compound  space group  case  lab value  functional  remark  result
monoclinic C32H28CaO14PbS4  #12  -  -  r2SCAN+rVV10  -  EFG tensor eigenvalue V_zz for Ca -1.66 ×10²¹ V/m²; calcium electric field gradient (EFG) asymmetry parameter 0.62; absolute value of eQV_zz/h at the calcium nucleus 1.64 MHz; highest ν_NQR(Ca) 0.337 MHz; EFG tensor eigenvalue V_zz for Pb 19.3 ×10²¹ V/m²; lead electric field gradient (EFG) asymmetry parameter 0.42
monoclinic B2MgO6Pb2  #12  -  -  r²SCAN  -  hole effective mass at 2° from the a axis 0.61 m0; m_h* along b 0.98 m0; hole effective mass m_h* at 2° from the (001) normal 2.3 m0
Cs2WCl2F4  C2/m  -  -  r2SCAN+U+rVV10  -  W–F nearest-neighbor distance 1.96 angstrom; W–Cl nearest-neighbor distance 2.44 angstrom; Cs–F nearest-neighbor distance 3.14 angstrom
tetragonal In4MgRu  #140  -  -  r²SCAN  -  bulk modulus 72 GPa
wurtzite AlN  P63mc  S on N's site next to Zr on Al's site  -  PBE0  -  (2+/+) level relative to the valence band maximum 3.85 eV; (+/0) level relative to the valence band maximum 4.75 eV; (0/−) level relative to the valence band maximum 5.94 eV
Sc4MgRh2Cu  R-3m  -  -  r²SCAN  -  second-order elastic constant C11 150 GPa; second-order elastic constant C12 83.5 GPa; second-order elastic constant C13 81.5 GPa; second-order elastic constant C33 144 GPa; second-order elastic constant C44 23.1 GPa; second-order elastic constant C14 -3.5 GPa
monoclinic Hg2SSn  #11  -  -  r2SCAN+rVV10  -  small-sphere absorption in water over the 400–700 nm range 12 μm²/μm³; small-sphere absorption in water over the 700–1350 nm range 3.9 μm²/μm³
SrMg (100)/CaZnF4 (001)  -  -  -  r2SCAN+rVV10  this method failed a lab check: work of separation  work of separation per unit area 1.54 J m⁻²
tetragonal Cs4CuKO2Se  #123  -  -  RS-DDH  -  theoretical minimum direct band gap 2.984 eV
leonardsenite (MgAlF5·2H2O)  -  -  -  r²SCAN  -  square root of the a-axis mean-square displacement of Mg at 298 K 0.077 angstrom; rms displacement u_rms of Mg along [010] at T = 298 K 0.084 angstrom; Mg c-axis RMS displacement at 298 K 0.092 angstrom; square root of the a-axis mean-square displacement of Al at 298 K 0.065 angstrom; rms displacement u_rms of Al along [010] at T = 298 K 0.069 angstrom; Al c-axis RMS displacement at 298 K 0.078 angstrom
cubic Be2C  #225  Al dopant on a Be site  -  r2SCAN with HSE06 band edges  -  (+/0) level relative to the valence band maximum 1.89 eV; (+/0) level's depth below the conduction band minimum 0.02 eV
orthorhombic Ca6PtRh  #38  -  -  r2SCAN+rVV10  -  theoretical band gap of the monolayer 0.00 eV
orthorhombic Ba2CdSe3  #62  neutral Cd vacancy defect, Cd-rich  -  r2SCAN+rVV10  -  energy of formation 2.9 eV
orthorhombic BaGa2SiZn  #44  (001) face, terminated by a half-occupied layer of Ba over Ga  -  r²SCAN  -  workfunction 2.2 eV
orthorhombic AuIn2Na  #63  -  -  r²SCAN  -  second-order elastic constant C44 24.3 GPa; second-order elastic constant C55 35.5 GPa; second-order elastic constant C66 17.9 GPa
PtCoO2 (0001)/NdTe (100), fit 2  -  -  -  r2SCAN+rVV10  -  work of separation per unit area 4.09 J m⁻²; shortest interatomic distance across the interface 2.22 angstrom; ΔΦ (film relative to the substrate) 4.84 eV
tetragonal CFe2  #140  -  -  PBEsol  -  volume 8 Å³ per atom
tetragonal HfIr4Mg3  #123  -  -  r²SCAN  -  reflectance (λ = 450 nm) 51 %; reflectance (λ = 550 nm) 61 %; reflectance (λ = 633 nm) 57 %; reflectance (λ = 650 nm) 56 %
tetragonal P2S6Th  #84  -  -  r2SCAN+rVV10  -  DOS effective mass m_d* of the conduction band 4.5 m0; effective density of states in the conduction band at room temperature 2.4e+20 per cm³; energy separation between the two lowest conduction bands 0.00 eV; effective mass of holes 3.0 m0; effective hole mass for density of states calculations 6.0 m0; valence-band effective DOS at room temperature 3.7e+20 per cm³
BaSn2O3  Cmcm  -  -  r²SCAN  -  average LO phonon energy 37 meV
Rb2InAlSe4  Fddd  -  -  r2SCAN+rVV10  -  absolute value of eQV_zz/h at the indium nucleus 69.0 MHz; highest ν_NQR(In) 10.9 MHz; EFG tensor eigenvalue V_zz for Al -0.084 ×10²¹ V/m²; aluminum electric field gradient (EFG) asymmetry parameter 0.13; absolute value of eQV_zz/h at the aluminum nucleus 0.298 MHz; highest ν_NQR(Al) 0.089 MHz
triclinic C10H34N4Li2O22P4  #2  -  -  rVV10  doubtful: the cell isn't fully relaxed  volume 9 Å³ per atom
Y2Ni3B6  Cmmm  -  -  r²SCAN  -  μ_0M_s 0.058 T; spin polarization of the density of states at the Fermi level 17 %
orthorhombic BaClO2Sb  #63  -  -  GW (G0W0 from r2SCAN)  -  theoretical minimum direct band gap 4.85 eV; VBM quasiparticle weight Z 0.79; Z(CBM) 0.83; theoretical band gap including spin-orbit coupling 4.83 eV; theoretical E_g^dir (with SOC) 4.84 eV
RbO (011)/CuSbS2 (001)  -  -  -  r2SCAN+rVV10  -  work of separation per unit area 0.51 J m⁻²; shortest interatomic distance across the interface 3.27 angstrom; interface dipole potential -3.45 eV
R32 Ni3Se2(10-11) on I4/mcm W2B(211)  -  -  -  r2SCAN+rVV10  -  work of separation per unit area 2.84 J m⁻²; shortest interatomic distance across the interface 1.91 angstrom; ΔΦ (film relative to the substrate) -0.245 eV
cubic RhSbSe  #198  Rh vacancy defect  -  r2SCAN with HSE06 band edges  -  zero-phonon line for electron capture in charge state 0 0.60 eV; reorganisation energy λ for electron capture by a centre of charge 0 0.06 eV; emission peak energy for radiative electron capture in charge state 0 0.54 eV; PL band width W(300 K) for electron capture by the 0 state 0.13 eV
monoclinic C2FNa2O6Yb  #15  -  -  HSE06  -  theoretical E_g 4.1 eV
Pb2Nb2O3(SeO3)4  C2/c  -  Pb2Nb2O3(SeO3)4 (monoclinic): band gap 3.15 eV  r2SCAN0  -  theoretical E_g 4.9 eV
hexagonal P4Rh6Y  #174  -  -  r²SCAN  -  wavelength of the reflectance dip 660 nm; R at the reflectance dip 48 %
BaAg2GeSe2Te2  Fmm2  -  -  HSE06  -  theoretical E_g 1.0 eV
cubic Dy2O7Tc2  #227  -  -  r²SCAN  -  bulk modulus 207 GPa